Calculated properties

[r2SCAN] SrLaCo2Si2 (P4mm): quadrupole coupling size (La) = 40.1 MHz, highest NQR line (La) = 8.60 MHz, field gradient Vzz (Co) = -3.68 ×10²¹ V/m², field gradient's asymmetry (Co) = 0.05, quadrupole coupling size (Co) = 37.3 MHz, highest NQR line (Co) = 8.00 MHz
[r2SCAN] monoclinic MgZrAu6 (C2/m): quadrupole coupling size (Zr) = 10.8 MHz, highest NQR line (Zr) = 2.88 MHz